Within r2SCAN with HSE06 band edges, Ga_In in Ag₂InGaS₄ (I-4, #82) (at the allowed chemical potentials that minimize its formation energy) is found to have an energy of formation for net charge 0 with the electron chemical potential at the VBM of 0.08 eV.

RbCdRhBr₆ (P312, #149) was studied in r2SCAN+rVV10, where its Rh–Br nearest-neighbor distance equals 2.49 Å, its Cd–Br nearest-neighbor distance equals 2.76 Å and its Rb–Br nearest-neighbor distance equals 3.37 Å.

Sn2Ge (R-3m) was studied in r²SCAN, where its net spin moment equals 0.00 Bohr magnetons per atom.

Within r²SCAN, Y2CuB4O10 (P21/c) (at 600 K) is found to have a phonon thermal conductivity of 4.6 W m-1 K-1, an isotopically pure lattice thermal conductivity of 4.6 W m-1 K-1, a lattice contribution to the thermal conductivity with 100 nm grains of 3.8 W m-1 K-1, a lattice thermal diffusivity α_L of 1.2 mm²/s, a C_V/V of 3.85 MJ/(m³ K) and a heat-capacity-weighted anharmonic linewidth-to-frequency ratio in percent of 2.6.

MgZn₄SSe₄ (R3m, #160) (+1.5% equibiaxial strain in (10-10), other strain components zero) was studied in r²SCAN, where its electron band mass equals 0.15 mₑ.

Within HSE, WZn₂Ga (P4/mmm, #123) is found to have a softest optical mode frequency at q = 0 (negative if unstable) of 134.7 cm^-1.

Within r²SCAN, Mg10In6Ga (P-31m) is found to have an average net Bader charge per Mg atom of 1.44 e, an average net Bader charge per In atom of -2.12 e and an average net Bader charge per Ga atom of -1.67 e.

Within r²SCAN, MgPt₂RhO₆ (Cmmm, #65) is found to have a local magnetic moment on Rh of 0.23 Bohr magnetons.

Y2NBr3 (C2/m) was studied in GGA-PBEsol, where its total (electronic + ionic) dielectric constant equals 8.1.

Within r2SCAN+rVV10, InGa₃N₄ (010) [wurtzite (11-20)]/P (010) is found to have a work of separation W_sep of 0.60 J m-2, a minimum interfacial distance of 1.72 Å and a dipole potential step across the interface of -0.13 eV.

Within r²SCAN, K₄CdPd₃O₈ (C2/m, #12) is found to have a ΔE_hull of 37 meV atom⁻¹, a cohesive energy per atom of 3.54 eV per atom and a ρ_calc of 5.32 g/cm^3.

Within r²SCAN, ErAgPb (P-62m, #189) is found to have a main component V_zz of the EFG tensor at Ag of -0.84 ×10²¹ V/m² and a quadrupole asymmetry parameter for silver of 0.03.